crystal & space group & functional & E$_{inv}$ (G0W0, negative for inverted bands) [eV] & G0W0 class margin [eV] \\
\hline
α-BaZn$_2$As$_2$ & Pnma, #62 & G₀W₀@HSE06 with spin-orbit coupling & 1.59 & 1.59 \\